Simulation summary

alpha-Bi2O3 [P21/c] | vdW-DF2 | unit cell volume: 366.4 Å³ | number of atoms in the cell: 20
tetragonal Ti3Zn [I4/mmm] | DFT-r2SCAN | cell volume V: 128.7 Å³ | number of formula units Z: 2 | volume per atom: 16.09 Å³
SrAu2O4 [I41/a] | DFT-r2SCAN | cell volume V: 393.4 Å³ | number of formula units Z: 4 | volume per atom: 14.05 Å³
hexagonal Y3CuGeSe7 [P63] | DFT-r2SCAN | cell volume (Z = 2): 564.2 Å³
cubic LaScCu2 [Fm-3m] | DFT (LDA) | conventional cell volume (Z = 4): 314.8 Å³
hexagonal Ca5ZnO6 [P-6m2] | DFT-r2SCAN | unit-cell volume: 188.9 Å³ | number of atoms in the cell: 12
B2 KCl [Pm-3m] | r²SCAN+rVV10 | unit cell volume (2 atoms): 51.98 Å³ | volume per atom: 25.99 Å³
Sc6FeZn5 [Immm] | DFT-r2SCAN | volume of the conventional unit cell (24 atoms): 433.7 Å³
tetragonal K2AcNb3O9 [P4/mmm] | DFT-r2SCAN | cell volume (Z = 1): 198.5 Å³
orthorhombic HfNb3Si4 [Pmmn] | DFT-PBEsol | unit-cell volume: 254.2 Å³ | number of atoms in the cell: 16
cubic CaTiPb2O6 [F-43m] | SevenNet-l3i5 (machine-learned potential) | unit-cell volume (Z = 4): 550.9 Å³
Y6P2NS3 [C2/m] | DFT-r2SCAN | unit cell volume (24 atoms): 497.5 Å³
Hg2TeSe [P2/m] | r²SCAN+rVV10 | volume of the conventional unit cell: 242.7 Å³ | number of formula units Z: 2
monoclinic Ga3IrS3 [Cm] | r²SCAN+rVV10 | unit cell volume: 252.6 Å³ | number of atoms in the cell: 14
hexagonal Mg32TeSe25S6 [P-6m2] | DFT-PBEsol | unit cell volume (64 atoms): 1277 Å³ | volume per atom: 19.95 Å³
ilmenite-type ZnSiO3 [R-3] | DFT-HSE06 | cell volume (hexagonal axes): 269.2 Å³ | number of atoms in the cell: 30 | volume per atom: 8.973 Å³
monoclinic In6GaSn2 [C2/m] | DFT-PBEsol | conventional cell volume: 449.2 Å³ | number of atoms in the cell: 18 | volume per atom: 24.95 Å³
hexagonal NaGeSb [P63mc] | r²SCAN+SOC | unit cell volume (Z = 2): 167.1 Å³
hexagonal Mo3CrRh12 [P-6m2] | DFT-r2SCAN | conventional cell volume: 222.4 Å³ | number of atoms in the cell: 16 | volume per atom: 13.90 Å³
orthorhombic CsCuCdS2 [Cmme] | DFT-r2SCAN | cell volume V: 546.1 Å³ | number of atoms in the cell: 20
orthorhombic Na2SiS3 [Cmc21] | DFT-r2SCAN | conventional cell volume (24 atoms): 572.9 Å³
B2 CsBr | DFT-PBEsol | unit cell volume: 76.62 Å³ | number of formula units Z: 1
monoclinic TlIClF [P21/m] | rev-vdW-DF2 | cell volume: 235.3 Å³ | number of formula units Z: 2 | volume per atom: 29.41 Å³
rhombohedral BiNiO3 [R3c] | DFT-PBE | cell volume (hexagonal axes): 350.6 Å³ | number of atoms in the cell: 30